DFT results

| compound | symmetry | functional | result |
|---|---|---|---|
| C2 Hf3 N1 | P-3m1 | r²SCAN | conventional cell volume 73.33 Å³; number of formula units Z 1; volume per atom 12.22 Å³ |
| Sr4Hg3Ga | Pmm2 | r²SCAN | conventional cell volume 261.9 Å³; number of atoms in the cell 8 |
| NbTiC | Pmmn | r²SCAN | conventional cell volume 81.42 Å³; number of formula units Z 2 |
| Ba3 Bi2 Pd2 S1 | P6_3/mmc | PBEsol | conventional cell volume (Z = 2) 496.5 Å³ |
| Mo10 Ta1 | C2/m | r2SCAN+SOC | conventional cell volume 348.2 Å³; number of formula units Z 2 |
| C4 Hf1 Sc1 Ta2 | P2/m | r²SCAN | conventional cell volume (8 atoms) 93.52 Å³; volume per atom 11.69 Å³ |
| Ni3AlO6 | P21/m | r²SCAN | conventional cell volume 192.6 Å³; number of formula units Z 2 |
| Al4 Cu1 Ni1 | C2/m | r²SCAN | conventional cell volume 163.4 Å³; number of atoms in the cell 12 |
| BaLa2O3 | P-3m1 | r2SCAN-L | conventional cell volume 109.0 Å³; number of atoms in the cell 6 |
| C18H19Br2FeN6O3S2 | Cc | rVV10 | conventional cell volume (204 atoms) 2281 Å³ |
| Cl6 I1 Tl1 | R-3m | WC | conventional cell volume (hexagonal axes, Z = 3) 754.4 Å³; volume per atom 31.43 Å³ |
| Ge3 Pd6 Si3 Zr1 | P-6m2 | PBE | conventional cell volume 209.7 Å³; number of formula units Z 1 |
| Ga1 Mg1 Ru1 | Pmmm | LDA | conventional cell volume (3 atoms) 52.28 Å³ |
| Ba2 Mg3 O6 Sr1 | C2 | mBEEF | conventional cell volume (24 atoms) 394.6 Å³ |
| Al1 Au1 Lu1 | P-62m | PBEsol | conventional cell volume 175.1 Å³; number of formula units Z 3 |
| Al2AsP | P-4m2 | GFN1-xTB (tight binding) | conventional cell volume 85.74 Å³; number of formula units Z 1 |
| B1 Ge3 Hf5 | P6_3/mcm | r²SCAN | conventional cell volume (Z = 2) 310.3 Å³; volume per atom 17.24 Å³ |
| Ag1 H2 Na1 O2 | Pm | MACE-MPA-0 (machine-learned potential) | conventional cell volume 71.28 Å³; number of atoms in the cell 6 |
| In1 Li1 O1 | P4/mmm | PBE | conventional cell volume (3 atoms) 41.53 Å³ |
| Sb2 Te1 | C2/c | r2SCAN+D4 | conventional cell volume (Z = 4) 382.4 Å³ |
| Mn11NiP23N | P1 | r²SCAN | conventional cell volume 487.4 Å³; number of atoms in the cell 36 |
| Ti2VGeSi5 | C2 | PET-MAD-S 1.6 (machine-learned potential) | conventional cell volume 246.0 Å³; number of formula units Z 2; volume per atom 13.67 Å³ |
| Gd6 O12 Te1 | R-3 | r²SCAN | conventional cell volume (hexagonal axes, Z = 3) 808.8 Å³ |
| As2 Sn1 Zn1 | Ama2 | PBEsol | conventional cell volume 801.9 Å³; number of formula units Z 8 |